Mg2ZnSeS2 (space group Cmc2_1) was studied in r2SCAN, where its volume of the unit cell equals 546.0 Å³ and its number of atoms in the cell equals 24. Ca2Ge7O16 (space group P-4b2) was studied in PBE0, where its volume of the unit cell equals 603.0 Å³ and its number of formula units Z equals 2. Y3AgZn2 (space group P4/mmm) was studied in MACE-MPA-0 (machine-learned potential), where its cell volume V equals 140.3 Å³, its number of formula units Z equals 1 and its volume per atom equals 23.38 Å³. Within MACE-MPA-0 (machine-learned potential), KLiTlAs (space group R3m) is found to have a volume of the unit cell (hexagonal axes) of 350.5 Å³, a number of atoms in the cell of 12 and a volume per atom of 29.21 Å³. Within r2SCAN+rVV10, Sc2BiP (space group P6_3/mmc) is found to have a unit cell volume (8 atoms) of 179.3 Å³ and a volume per atom of 22.41 Å³. TiW2C2 (space group Immm) was studied in HSE06, where its unit-cell volume (Z = 2) equals 115.9 Å³. Within r2SCAN, Mg7Mn (space group Im-3m) is found to have a unit cell volume of 339.7 Å³ and a number of formula units Z of 2. CsPdBr3 (space group C2/m) was studied in r2SCAN, where its unit-cell volume equals 750.6 Å³, its number of atoms in the cell equals 20 and its volume per atom equals 37.53 Å³. Within HSE06, Ba4SbICl4 (space group Cm) is found to have a unit-cell volume of 781.7 Å³, a number of formula units Z of 2 and a volume per atom of 39.09 Å³. Rh2AgGe (space group Fm-3m) was studied in r2SCAN, where its volume of the unit cell (16 atoms) equals 232.1 Å³. Within r2SCAN, beta-Ag2Te (space group P21/c) is found to have a cell volume V (12 atoms) of 276.5 Å³. Within PBEsol, InGa4ScN6 (space group P3m1) is found to have a volume of the unit cell (Z = 1) of 150.0 Å³ and a volume per atom of 12.50 Å³.